First-principles data

Cd5HgS3TeSe2 in Cm, no. 8 by PET-OMAD-S (machine-learned potential) -> unit-cell volume (24 atoms) 657.9 Å³
SmVO3 in Pnma, no. 62 by CHGNet 0.3.0 (machine-learned potential) -> unit-cell volume 243.0 Å³, number of formula units Z 4, volume per atom 12.15 Å³
Y2ZrGeSe6 in Fdd2, no. 43 by HSE06+D3 -> unit-cell volume 2038 Å³, number of formula units Z 8
IrGaSn in R-3m, no. 166 by r2SCAN -> unit-cell volume (hexagonal axes, Z = 6) 347.4 Å³